Calculated properties

Formula, Space group, Method, Sommerfeld coefficient γ in r2SCAN [mJ/(mol K²)]
MoBeB, P63/mmc, r²SCAN with the coupling to phonons, 2.85